Simulation summary

* CaFe2Si2 (I4/mmm, #139): DFT (r2SCAN) vibrational entropy (50 K) 5.0 J/(mol K), vibrational entropy (100 K) 28.0 J/(mol K), vibrational entropy (200 K) 81.5 J/(mol K), vibrational entropy (298 K) 123.0 J/(mol K), vibrational entropy (600 K) 204.5 J/(mol K), vibrational entropy (1000 K) 267.0 J/(mol K)
* MgMnS4Ti (Imma, #74): DFT (r2SCAN) vibrational entropy (50 K) 16.1 J/(mol K), vibrational entropy (100 K) 57.4 J/(mol K), vibrational entropy (200 K) 138.6 J/(mol K), vibrational entropy (298 K) 198.8 J/(mol K), vibrational entropy (600 K) 314.3 J/(mol K), vibrational entropy (1000 K) 402.5 J/(mol K)
* BiO6PdSb (P312, #149): DFT (r2SCAN) vibrational entropy (50 K) 16.2 J/(mol K), vibrational entropy (100 K) 50.4 J/(mol K), vibrational entropy (200 K) 120.6 J/(mol K), vibrational entropy (298 K) 181.8 J/(mol K), vibrational entropy (600 K) 315.9 J/(mol K), vibrational entropy (1000 K) 424.8 J/(mol K)
* luzonite-type Ga3InN4: DFT (r2SCAN) vibrational entropy (50 K) 7.2 J/(mol K), vibrational entropy (100 K) 33.6 J/(mol K), vibrational entropy (200 K) 90.4 J/(mol K), vibrational entropy (298 K) 141.6 J/(mol K), vibrational entropy (600 K) 257.6 J/(mol K), vibrational entropy (1000 K) 353.6 J/(mol K)
* K2MnSe2 (Ibam): r2SCAN+rVV10 vibrational entropy (50 K) 31.0 J/(mol K), vibrational entropy (100 K) 82.5 J/(mol K), vibrational entropy (200 K) 156.5 J/(mol K), vibrational entropy (298 K) 203.5 J/(mol K), vibrational entropy (600 K) 289.0 J/(mol K), vibrational entropy (1000 K) 352.5 J/(mol K)
* BO3Sb (Cc, #9): r2SCAN+rVV10 vibrational entropy (50 K) 12.5 J/(mol K), vibrational entropy (100 K) 34.0 J/(mol K), vibrational entropy (200 K) 71.0 J/(mol K), vibrational entropy (298 K) 100.5 J/(mol K), vibrational entropy (600 K) 167.0 J/(mol K), vibrational entropy (1000 K) 224.5 J/(mol K)
* B2CaO6Pt (R-3, #148): DFT (r2SCAN) vibrational entropy (50 K) 7 J/(mol K), vibrational entropy (100 K) 30 J/(mol K), vibrational entropy (200 K) 88 J/(mol K), vibrational entropy (298 K) 142 J/(mol K), vibrational entropy (600 K) 270 J/(mol K), vibrational entropy (1000 K) 384 J/(mol K)
* Al4CdSSb4 (R3m, #160): r2SCAN+rVV10 vibrational entropy (50 K) 53 J/(mol K), vibrational entropy (100 K) 128 J/(mol K), vibrational entropy (200 K) 249 J/(mol K), vibrational entropy (298 K) 336 J/(mol K), vibrational entropy (600 K) 501 J/(mol K), vibrational entropy (1000 K) 627 J/(mol K)
* scandium tellurate (Sc2TeO6) (P321, #150): DFT (r2SCAN) vibrational entropy (50 K) 5.4 J/(mol K), vibrational entropy (100 K) 27.9 J/(mol K), vibrational entropy (200 K) 89.1 J/(mol K), vibrational entropy (298 K) 146.7 J/(mol K), vibrational entropy (600 K) 278.1 J/(mol K), vibrational entropy (1000 K) 386.1 J/(mol K)
* Ti4GeSi3 (P21/m): DFT (r2SCAN) vibrational entropy (50 K) 5.6 J/(mol K), vibrational entropy (100 K) 33.6 J/(mol K), vibrational entropy (200 K) 109.6 J/(mol K), vibrational entropy (298 K) 172.8 J/(mol K), vibrational entropy (600 K) 300.8 J/(mol K), vibrational entropy (1000 K) 400.8 J/(mol K)
* beta-chromium arsenate (CrAsO4): r2SCAN+U vibrational entropy (50 K) 3.6 J/(mol K), vibrational entropy (100 K) 17.4 J/(mol K), vibrational entropy (200 K) 55.8 J/(mol K), vibrational entropy (298 K) 92.4 J/(mol K), vibrational entropy (600 K) 177.0 J/(mol K), vibrational entropy (1000 K) 247.8 J/(mol K)
* yttrium scandium aluminum garnet (Y3Sc2Al3O12) (Ia-3d, #230): DFT (r2SCAN) vibrational entropy (50 K) 10 J/(mol K), vibrational entropy (100 K) 58 J/(mol K), vibrational entropy (200 K) 190 J/(mol K), vibrational entropy (298 K) 318 J/(mol K), vibrational entropy (600 K) 608 J/(mol K), vibrational entropy (1000 K) 848 J/(mol K)
* Ba2HfMnSe5 (Cmc21, #36): r2SCAN+rVV10 vibrational entropy (50 K) 58.5 J/(mol K), vibrational entropy (100 K) 153.0 J/(mol K), vibrational entropy (200 K) 286.2 J/(mol K), vibrational entropy (298 K) 370.8 J/(mol K), vibrational entropy (600 K) 524.7 J/(mol K), vibrational entropy (1000 K) 639.0 J/(mol K)
* CuPt-ordered AsGa2P (R3m, #160): DFT (r2SCAN) vibrational entropy (50 K) 10.8 J/(mol K), vibrational entropy (100 K) 35.2 J/(mol K), vibrational entropy (200 K) 81.2 J/(mol K), vibrational entropy (298 K) 115.2 J/(mol K), vibrational entropy (600 K) 181.2 J/(mol K), vibrational entropy (1000 K) 231.2 J/(mol K)
* Au3RbS2 (P-3m1, #164): r2SCAN+rVV10 vibrational entropy (50 K) 75.6 J/(mol K), vibrational entropy (100 K) 141.0 J/(mol K), vibrational entropy (200 K) 225.0 J/(mol K), vibrational entropy (298 K) 279.6 J/(mol K), vibrational entropy (600 K) 381.0 J/(mol K), vibrational entropy (1000 K) 456.6 J/(mol K)
* K2HgSnSe4 (I-42m): r2SCAN+rVV10 vibrational entropy (50 K) 66.4 J/(mol K), vibrational entropy (100 K) 155.2 J/(mol K), vibrational entropy (200 K) 275.2 J/(mol K), vibrational entropy (298 K) 350.4 J/(mol K), vibrational entropy (600 K) 488.0 J/(mol K), vibrational entropy (1000 K) 589.6 J/(mol K)
* Na4Ga3Si3O12Br (P-43n): DFT (r2SCAN) vibrational entropy (50 K) 44 J/(mol K), vibrational entropy (100 K) 138 J/(mol K), vibrational entropy (200 K) 322 J/(mol K), vibrational entropy (298 K) 472 J/(mol K), vibrational entropy (600 K) 798 J/(mol K), vibrational entropy (1000 K) 1072 J/(mol K)
* Al2CaN6Si2Sr (P1, #1): DFT (r2SCAN) vibrational entropy (50 K) 7 J/(mol K), vibrational entropy (100 K) 32 J/(mol K), vibrational entropy (200 K) 101 J/(mol K), vibrational entropy (298 K) 168 J/(mol K), vibrational entropy (600 K) 330 J/(mol K), vibrational entropy (1000 K) 470 J/(mol K)
* Fe5SiB2 (I4/mcm): DFT (r2SCAN) vibrational entropy (50 K) 4.8 J/(mol K), vibrational entropy (100 K) 30.4 J/(mol K), vibrational entropy (200 K) 99.2 J/(mol K), vibrational entropy (298 K) 157.6 J/(mol K), vibrational entropy (600 K) 281.6 J/(mol K), vibrational entropy (1000 K) 380.0 J/(mol K)
* CoCu2O2S2Sr2 (I4/mmm, #139): DFT (r2SCAN) vibrational entropy (50 K) 32.4 J/(mol K), vibrational entropy (100 K) 99.0 J/(mol K), vibrational entropy (200 K) 209.7 J/(mol K), vibrational entropy (298 K) 287.1 J/(mol K), vibrational entropy (600 K) 435.6 J/(mol K), vibrational entropy (1000 K) 549.0 J/(mol K)
* suredaite (PbS3Sn): r2SCAN+rVV10 vibrational entropy (50 K) 27.5 J/(mol K), vibrational entropy (100 K) 65.5 J/(mol K), vibrational entropy (200 K) 129.5 J/(mol K), vibrational entropy (298 K) 174.0 J/(mol K), vibrational entropy (600 K) 257.5 J/(mol K), vibrational entropy (1000 K) 320.5 J/(mol K)
* sodalite-type Be3BrLi4O12P3: DFT (r2SCAN) vibrational entropy (50 K) 16 J/(mol K), vibrational entropy (100 K) 67 J/(mol K), vibrational entropy (200 K) 189 J/(mol K), vibrational entropy (298 K) 310 J/(mol K), vibrational entropy (600 K) 607 J/(mol K), vibrational entropy (1000 K) 872 J/(mol K)
* α-B2Mg4O25S6: DFT (r2SCAN) vibrational entropy (50 K) 30 J/(mol K), vibrational entropy (100 K) 126 J/(mol K), vibrational entropy (200 K) 340 J/(mol K), vibrational entropy (298 K) 533 J/(mol K), vibrational entropy (600 K) 999 J/(mol K), vibrational entropy (1000 K) 1417 J/(mol K)
* CaNiIn2 (Cmcm): DFT (r2SCAN) vibrational entropy (50 K) 18.8 J/(mol K), vibrational entropy (100 K) 58.4 J/(mol K), vibrational entropy (200 K) 117.2 J/(mol K), vibrational entropy (298 K) 154.8 J/(mol K), vibrational entropy (600 K) 223.2 J/(mol K), vibrational entropy (1000 K) 274.0 J/(mol K)
* Ba2Sr2As2O (I4/mmm): r2SCAN+rVV10 vibrational entropy (50 K) 46.9 J/(mol K), vibrational entropy (100 K) 121.1 J/(mol K), vibrational entropy (200 K) 222.6 J/(mol K), vibrational entropy (298 K) 287.7 J/(mol K), vibrational entropy (600 K) 406.7 J/(mol K), vibrational entropy (1000 K) 494.9 J/(mol K)
* Ag2S2SeTe (Cc, #9): r2SCAN+rVV10 vibrational entropy (50 K) 55.8 J/(mol K), vibrational entropy (100 K) 117.0 J/(mol K), vibrational entropy (200 K) 201.6 J/(mol K), vibrational entropy (298 K) 256.8 J/(mol K), vibrational entropy (600 K) 358.8 J/(mol K), vibrational entropy (1000 K) 434.4 J/(mol K)
* GeInTe3 (P-31m, #162): r2SCAN+rVV10 vibrational entropy (50 K) 43.0 J/(mol K), vibrational entropy (100 K) 99.5 J/(mol K), vibrational entropy (200 K) 174.5 J/(mol K), vibrational entropy (298 K) 221.5 J/(mol K), vibrational entropy (600 K) 307.5 J/(mol K), vibrational entropy (1000 K) 371.0 J/(mol K)
* NiPd3Si4 (P21/m, #11): DFT (r2SCAN) vibrational entropy (50 K) 15.2 J/(mol K), vibrational entropy (100 K) 61.6 J/(mol K), vibrational entropy (200 K) 152.8 J/(mol K), vibrational entropy (298 K) 221.6 J/(mol K), vibrational entropy (600 K) 352.8 J/(mol K), vibrational entropy (1000 K) 453.6 J/(mol K)
* CoSnF6 (R-3): r2SCAN+U vibrational entropy (50 K) 16.0 J/(mol K), vibrational entropy (100 K) 55.2 J/(mol K), vibrational entropy (200 K) 133.6 J/(mol K), vibrational entropy (298 K) 195.2 J/(mol K), vibrational entropy (600 K) 320.8 J/(mol K), vibrational entropy (1000 K) 419.2 J/(mol K)
* Ho2PbS4 (Pnma, #62): DFT (r2SCAN) vibrational entropy (50 K) 43.4 J/(mol K), vibrational entropy (100 K) 102.9 J/(mol K), vibrational entropy (200 K) 196.0 J/(mol K), vibrational entropy (298 K) 259.0 J/(mol K), vibrational entropy (600 K) 377.3 J/(mol K), vibrational entropy (1000 K) 465.5 J/(mol K)
* F2MnNiO2 (P2/c, #13): r2SCAN+U vibrational entropy (50 K) 3.0 J/(mol K), vibrational entropy (100 K) 18.0 J/(mol K), vibrational entropy (200 K) 61.8 J/(mol K), vibrational entropy (298 K) 102.6 J/(mol K), vibrational entropy (600 K) 192.0 J/(mol K), vibrational entropy (1000 K) 265.2 J/(mol K)
* silver chromite (AgCrO2) (P2/c, #13): r2SCAN+U vibrational entropy (50 K) 6.8 J/(mol K), vibrational entropy (100 K) 22.0 J/(mol K), vibrational entropy (200 K) 53.2 J/(mol K), vibrational entropy (298 K) 80.4 J/(mol K), vibrational entropy (600 K) 140.4 J/(mol K), vibrational entropy (1000 K) 188.8 J/(mol K)